Simulation summary

compound, space group, case, theory, remark, result
Hf3Co4Al, R-3m, on the lattice of Hf3Ru4Al, DFT (r2SCAN), doubtful: two programs disagree under PBEsol, spin polarization near the Fermi level 93.41 %
CsReCl6, R-3m, at 1 GPa, DFT (r2SCAN), -, spin polarization near the Fermi level 100 %; maximum local spin moment 1.669 μB